Compound, Space group, Case, Functional, Remark, Result
Cu2Ga2TeS3, C2, "N on Te's site, in the growth that favours it most", r²SCAN with HSE06 band edges, -, energy of formation for net charge 0 with the electron chemical potential at the VBM 2.58 eV; energy of formation for net charge -1 with the electron chemical potential at the VBM 2.64 eV
CuAuGa2O4, P-6m2, "Ga vacancy, in the growth that favours it most", r²SCAN with HSE06 band edges, -, energy of formation for net charge 0 with the electron chemical potential at the VBM 3.51 eV; energy of formation for net charge -1 with the electron chemical potential at the VBM 3.57 eV; energy of formation for net charge -2 with the electron chemical potential at the VBM 3.80 eV; energy of formation for net charge -3 with the electron chemical potential at the VBM 4.40 eV
hafnon (hafnium(IV) silicate), -, La-B pair (La(Hf)–B(Si)), hybrid DFT (HSE06), shallow levels aren't counted, lowest stable net charge -2 e
amorphous Ge34As5Te61, -, -, a learned potential, -, specific mass 5.282 g/cm³; total atom concentration 29.931 atoms/nm³; mean coordination number 2.826
Cs2PdH4, P42/mnm, "uniaxial [001] strain of +3.6%, laterally clamped", DFT (PBEsol), without LO-TO splitting, highest optical phonon frequency at Γ 1860 cm⁻¹
Sr2BiScO6, P21/c, -, DFT (r2SCAN), -, C46 0.9 GPa
Li3Ga(BO3)2, P-1, electrons, HSE06+SOC, -, Seebeck coefficient at 900 K and a carrier concentration of 1e+18 cm⁻³ -578 μV/K; Seebeck coefficient at 900 K and a carrier concentration of 1e+19 cm⁻³ -380 μV/K; Seebeck coefficient at 900 K and a carrier concentration of 1e+20 cm⁻³ -192 μV/K; Seebeck coefficient at 900 K and a carrier concentration of 1e+21 cm⁻³ -54 μV/K
Ti3V13, Amm2, -, DFT (r2SCAN), -, average partial charge on titanium by Bader partitioning 0.73 e; average partial charge on vanadium by Bader partitioning -0.17 e
L12 TiAl3, Pm-3m, spin-orbit: if heavy, isotropic Eliashberg theory in r²SCAN, -, "superconducting critical temperature Tc (isotropic Migdal–Eliashberg, r2SCAN, with any spin–orbit coupling correction) 0.0 K"
cubic LaAlO3 (110) grown on AgBr (100), -, -, r²SCAN+rVV10 with HSE06 band edges, -, barrier height for holes going from LaAlO3 to AgBr -1.69 eV; barrier height for electrons going from AgBr to LaAlO3 1.23 eV
Y6SiTe3Se2, C2/m, -, r²SCAN+rVV10, -, G-modulus 42.9 GPa; elastic modulus 107 GPa; Poisson's ratio σ 0.25; volumetric mass density 5.74 g/cm³; B 71.5 GPa; universal anisotropy 1.2
RuBrF3, Cmmm, -, r²SCAN+rVV10 shifted to the HSE06 gap, -, "n (E ∥ a, λ = 589 nm) 2.12; nb(589 nm) 2.11; refractive index along the c axis at 589 nm 2.36"
Nd3CuGeS7, P63, -, DFT (r2SCAN), -, Bader volume averaged over Nd sites 18.8 Å3; Bader volume averaged over Cu sites 13.1 Å3; Bader volume averaged over Ge sites 11.9 Å3; Bader volume averaged over S sites 26.0 Å3
Co3Ni4Pt, P4/mmm, -, DFT-LDA, -, site magnetic moment (max.) 1.71 μ_B; magnetic polarization J 1.07 T; magnitude of the spin polarisation P at the Fermi energy 74 %; min(E_non-FM) − EFM 59 meV per magnetic atom
Cu2ZnInS4, I-42m, -, DFT (r2SCAN), -, perceptual lightness L* 43; CIELAB a* -1; colour coordinate b* -14; metric chroma C*ab 14
ZrAl3-type Pd3In, I4/mmm, +1% biaxial strain in the (100) plane, DFT (r2SCAN), -, strain energy 1.791 meV/atom; average in-plane stress (tensile positive) 1.717 GPa